Task: estimate the r²SCAN+U+rVV10 result for RbTiSnCl6 (space group C2, #5).
Answer: electron DOS effective mass 9.1 m0, effective density of states at the conduction band edge at 300 K 6.9e+20 cm^-3, gap to the next-higher conduction band in the same spin channel 0.01 eV, separation between Ec↑ and Ec↓ 0.65 eV, hole effective mass 7.6 m0 and mdh* 6.0 m0

Task: estimate the r²SCAN with spin–orbit coupling result for AgNiSe2 (space group R-3m, #166).
Answer: magnetocrystalline anisotropy constant 0.31 MJ/m³

Q: What does PBEsol give for CsBaBr3 (space group Pnma, #62) (remark: without LO-TO splitting)?
A: The highest phonon wavenumber at q = 0 (without LO–TO splitting) is 147 cm⁻¹.

Q: What does r²SCAN+rVV10 give for CdZrCl6 (space group P-31m, #162)?
A: The Cd 4d electron count per atom (filled states) is 10, the cadmium 4d band centre (filled states only, valence band top at zero) is -6.75 eV, the Zr 4d electron count per atom (filled states) is 2.4, the Cl 3p electron count per atom (filled states) is 5.4 and the chlorine 3p band centre (filled states only, valence band top at zero) is -1.47 eV.